DFT results

crystal & space group & case & functional & remark & result \\
\hline
AlB2-type NbB$_2$ & P6/mmm, hexagonal & - & RPBE & - & density of states within about 0.4 eV of the Fermi level 0.329 states/eV per atom \\
rhombohedral BeZnSe$_2$ & R3m, rhombohedral & +0.5% biaxial strain in the (0001) plane & PBEsol on HSE06 bands with spin–orbit coupling & - & electron mobility at 300 K (mean over directions) 170.9 cm²/(V s); electron mobility at 300 K (in the strained plane, on average) 159.3 cm²/(V s); electron mobility at 300 K (normal to the strained plane) 194.1 cm²/(V s); hole mobility at 300 K (mean over directions) 133.5 cm²/(V s); hole mobility at 300 K (in the strained plane, on average) 171.5 cm²/(V s); hole mobility at 300 K (normal to the strained plane) 57.58 cm²/(V s) \\
CdNi4Mn7F24 & P312 & - & r²SCAN+U & - & largest atomic moment 4.26 μB; magnetisation 0.70 T; lead of parallel spins over the best other order -24 meV per magnetic atom \\
Lu2H3Br2 & R-3m & - & r²SCAN+rVV10 & - & volume 15.7 Å³/atom \\
PdTaNbS6 & Cm & sheet, 1 layer & r²SCAN+D3(BJ) & - & cleavage energy 0.43 J/m2 \\
triclinic KRu$_3$O$_6$ & P$\bar{1}$, triclinic & - & r²SCAN+rVV10 & - & volume 14.1 Å³/atom \\
monoclinic WMoS$_3$Se & Cm, monoclinic & free-standing 2D crystal, 2 layers & PBE+D3(BJ) & - & cleavage energy 0.58 J/m2 \\
trigonal Tl$_4$O & P$\bar{3}$m1, trigonal & - & r²SCAN+rVV10 & - & density 11.15 g/cm³; energy above competing phases 50 meV/atom; cohesive energy 2.79 eV/atom; states at Fermi level 0.34 per eV per atom \\
antifluorite Mg$_2$Sn & - & - & PBE+SOC & doubtful & density of states within about 0.2 eV of the Fermi level 0.090 states/eV per atom \\
Sr7Ti2O11 & C2/m & - & DFT-r2SCAN & - & density 4.94 g/cm³; energy above competing phases 33 meV/atom; cohesive energy 5.86 eV/atom \\
HfVCSi & P4/mmm & - & DFT-PBEsol & - & volume 13.8 Å³/atom \\
tetragonal Y$_8$Ru$_4$N$_3$ & P4mm, tetragonal & - & r²SCAN+rVV10 & - & magnetic moment 0.00 μB/atom \\